Q: What does r²SCAN+rVV10 give for hexagonal Cs5Y6CuSe12 (P-62m)?
A: The shear modulus G is 19 GPa and the tensile modulus is 48 GPa.

Task: estimate the r2SCAN result for thiospinel CuTi2S4 (Fd-3m).
Answer: Cu-site Vzz 0.00 ×10²¹ V/m², Ti-site Vzz 1.71 ×10²¹ V/m², EFG asymmetry parameter η at the Ti site 0.00, abs(CQ) for Ti 10.2 MHz, highest nuclear quadrupole resonance frequency of titanium 2.18 MHz and S-site Vzz 1.83 ×10²¹ V/m²